[HSE03] La8Ir5Ni (I-4), neutral Ir vacancy (site 1 of 2), 28-atom cell: density of states within about 0.4 eV of the Fermi energy = 0.512 states/eV per atom
[r2SCAN meta-GGA] Ta2Nb10InSn3 (Pmmm): Ta-site Vzz = -4.85 ×10²¹ V/m², asymmetry parameter η of the Ta EFG tensor = 0.95, modulus of the tantalum nuclear quadrupole coupling e²Qq/h = 372 MHz, highest-frequency Ta NQR line = 71.9 MHz, In-site Vzz = -0.80 ×10²¹ V/m², asymmetry parameter η of the In EFG tensor = 0.05
[r2SCAN meta-GGA] Nb2Fe3Al3 (R-3m): max. atomic moment = 2.39 Bohr magnetons, saturation magnetization = 0.00 T, magnitude of the spin polarization at the Fermi level = 0.00 %, ferromagnetic stabilization energy relative to the lowest competing magnetic order = -51 meV per magnetic atom
[r2SCAN+rVV10] AlSrLiSb2 (P3m1): modulus of the strontium nuclear quadrupole coupling e²Qq/h = 1.89 MHz, highest-frequency Sr NQR line = 0.315 MHz, Al-site Vzz = -1.72 ×10²¹ V/m², asymmetry parameter η of the Al EFG tensor = 0.00, modulus of the aluminum nuclear quadrupole coupling e²Qq/h = 6.10 MHz, highest-frequency Al NQR line = 1.83 MHz